| Formula | Space group | Theory | Remark | Bulk modulus K [GPa] |
|---|---|---|---|---|
| monoclinic Ca4LaY3Zn4 | Cm | PBEsol | doubtful: it relaxed to a cell whose proportions differ from the given one's by over 8% | 36 |